When YMgO in Cmce is calculated with r2SCAN, at 300 K with vibrations, the V(300 K) from r2SCAN with phonon contributions is 21.31 Å³ per atom.
When Cu₂ThSi₂ in I4/mmm, tetragonal is calculated with r2SCAN, at 300 K with vibrations, the V(300 K) from r2SCAN with phonon contributions is 16.72 Å³ per atom.